r²SCAN+rVV10 run on Sc4NiTe (Pnma) finished: γ (most stable face and termination) = 0.94 J m⁻², electron work function for the energetically most favorable surface orientation and termination = 4.21 eV
r²SCAN+rVV10 run on CsPt3CdIn4 (P-4m2) finished: γ (most stable face and termination) = 0.17 J m⁻², electron work function for the energetically most favorable surface orientation and termination = 1.52 eV